First-principles data

- Fe₂PCl (P4mm), sheet, 1 layer: rev-vdW-DF2 (remark: doubtful) energy of cleavage 0.45 J/m2
- TiSnSe₄ (P2/m), sheet, 4 layers: DFT-LDA energy of cleavage 0.28 J/m2